| formula | symmetry | theory | remark | result |
|---|---|---|---|---|
| SnGe2Br6 | #12 | LDA | - | unit cell volume 519.0 Å³; number of formula units Z 2; volume per atom 28.84 Å³ |
| Cd2HgSTe2 | #119 | PET-OMat-S (machine-learned potential) | - | cell volume (12 atoms) 394.3 Å³ |
| Ba3SrZn2As2Sb2 | #6 | HSE | - | unit cell volume 345.1 Å³; number of atoms in the cell 10 |
| CuCrAs2Se6 | #5 | r2SCAN+rVV10 | - | unit cell volume (20 atoms) 463.6 Å³; volume per atom 23.18 Å³ |
| Al2AsSb | #156 | GGA-PBEsol | doubtful | volume of the conventional unit cell (4 atoms) 104.1 Å³ |
| Co2N | #60 | HSEsol | - | volume of the conventional unit cell (12 atoms) 101.3 Å³ |
| VCo3 | P63/mmc | r²SCAN | - | conventional cell volume (Z = 6) 252.0 Å³ |
| TiNbPtAl5 | Pmm2 | PET-OMat-S (machine-learned potential) | - | volume of the conventional unit cell (8 atoms) 127.0 Å³; volume per atom 15.88 Å³ |
| Li5LaSi4 | #83 | MACE-MPA-0 (machine-learned potential) | - | conventional cell volume (Z = 1) 171.4 Å³; volume per atom 17.14 Å³ |
| SrS2 | #15 | HSE | - | unit-cell volume 308.3 Å³; number of formula units Z 4; volume per atom 25.70 Å³ |
| Na3AgNp3S8 | #166 | r²SCAN | - | unit cell volume (hexagonal axes) 1076 Å³; number of formula units Z 3; volume per atom 23.90 Å³ |
| CuAl3In2Se8 | #81 | HSE | - | unit cell volume 359.6 Å³; number of atoms in the cell 14 |